Simulation summary

Calculations on FrFeS2 in C2/c with r2SCAN+rVV10 yield a zz component of the Fr electric-field-gradient tensor in its principal axis system of -7.89 ×10²¹ V/m², a η of the EFG at Fr of 0.99, a zz component of the Fe electric-field-gradient tensor in its principal axis system of -1.71 ×10²¹ V/m², a η of the EFG at Fe of 0.41, a zz component of the S electric-field-gradient tensor in its principal axis system of -4.68 ×10²¹ V/m² and a η of the EFG at S of 0.14.
With r2SCAN+rVV10, we obtain for Na₃Y₂PaSe₆ in C2/m, monoclinic a zz component of the Y electric-field-gradient tensor in its principal axis system of 0.51 ×10²¹ V/m² and a η of the EFG at Y of 0.01.
Calculations on BaGaF₆ in R-3m, rhombohedral with r²SCAN yield a zz component of the Ba electric-field-gradient tensor in its principal axis system of 7.25 ×10²¹ V/m², a η of the EFG at Ba of 0.00, an absolute value of the nuclear quadrupole coupling constant of barium of 41.4 MHz, a position of the highest-frequency peak in the barium NQR spectrum of 20.7 MHz, a zz component of the Ga electric-field-gradient tensor in its principal axis system of -1.73 ×10²¹ V/m² and a η of the EFG at Ga of 0.00.
Calculations on Pd₅GaSb in P4/mmm, tetragonal with r²SCAN yield a zz component of the Ga electric-field-gradient tensor in its principal axis system of -0.96 ×10²¹ V/m², a η of the EFG at Ga of 0.00, an absolute value of the nuclear quadrupole coupling constant of gallium of 3.99 MHz, a position of the highest-frequency peak in the gallium NQR spectrum of 1.99 MHz, a zz component of the Sb electric-field-gradient tensor in its principal axis system of -7.46 ×10²¹ V/m² and a η of the EFG at Sb of 0.00.
Calculations on RaBi₂O₄ in C2/m, monoclinic with r2SCAN+rVV10 yield a zz component of the Ra electric-field-gradient tensor in its principal axis system of 26.4 ×10²¹ V/m² and a η of the EFG at Ra of 0.56.
Calculations on Ra₂CoB₆O₁₂ in R-3, rhombohedral with r2SCAN+U yield a zz component of the B electric-field-gradient tensor in its principal axis system of 2.55 ×10²¹ V/m², a η of the EFG at B of 0.67, an absolute value of the nuclear quadrupole coupling constant of boron of 2.50 MHz and a position of the highest-frequency peak in the boron NQR spectrum of 1.34 MHz.
Calculations on LaAu₂Al in R-3m, rhombohedral with r²SCAN yield a zz component of the La electric-field-gradient tensor in its principal axis system of -5.77 ×10²¹ V/m², a η of the EFG at La of 0.00, an absolute value of the nuclear quadrupole coupling constant of lanthanum of 28.7 MHz, a position of the highest-frequency peak in the lanthanum NQR spectrum of 6.16 MHz, a zz component of the Al electric-field-gradient tensor in its principal axis system of 1.54 ×10²¹ V/m² and a η of the EFG at Al of 0.00.
With r²SCAN, we obtain for CaMg₄ in Immm, orthorhombic a zz component of the Ca electric-field-gradient tensor in its principal axis system of -0.72 ×10²¹ V/m², a η of the EFG at Ca of 0.32, an absolute value of the nuclear quadrupole coupling constant of calcium of 0.708 MHz and a position of the highest-frequency peak in the calcium NQR spectrum of 0.150 MHz.
With r2SCAN+rVV10, we obtain for C15H14F2O3S in P-1 a zz component of the S electric-field-gradient tensor in its principal axis system of 7.29 ×10²¹ V/m², a η of the EFG at S of 0.18, an absolute value of the nuclear quadrupole coupling constant of sulfur of 12.2 MHz and a position of the highest-frequency peak in the sulfur NQR spectrum of 6.15 MHz.
Calculations on MgFeV(P2O7)2 in P1 with r2SCAN+U yield a zz component of the Mg electric-field-gradient tensor in its principal axis system of -2.09 ×10²¹ V/m², a η of the EFG at Mg of 0.35, an absolute value of the nuclear quadrupole coupling constant of magnesium of 10.1 MHz, a position of the highest-frequency peak in the magnesium NQR spectrum of 2.95 MHz, a zz component of the Fe electric-field-gradient tensor in its principal axis system of -4.17 ×10²¹ V/m² and a η of the EFG at Fe of 0.71.
Calculations on Hf₄InC₂S in P-6m2, hexagonal with r²SCAN yield a zz component of the In electric-field-gradient tensor in its principal axis system of -25.8 ×10²¹ V/m², a η of the EFG at In of 0.00, an absolute value of the nuclear quadrupole coupling constant of indium of 482 MHz, a position of the highest-frequency peak in the indium NQR spectrum of 80.3 MHz, a zz component of the C electric-field-gradient tensor in its principal axis system of 0.29 ×10²¹ V/m² and a η of the EFG at C of 0.00.
With r²SCAN, we obtain for Pd₃Au₁₂Zn in P4/mmm, tetragonal a zz component of the Zn electric-field-gradient tensor in its principal axis system of -0.66 ×10²¹ V/m², a η of the EFG at Zn of 0.00, an absolute value of the nuclear quadrupole coupling constant of zinc of 1.94 MHz and a position of the highest-frequency peak in the zinc NQR spectrum of 0.582 MHz.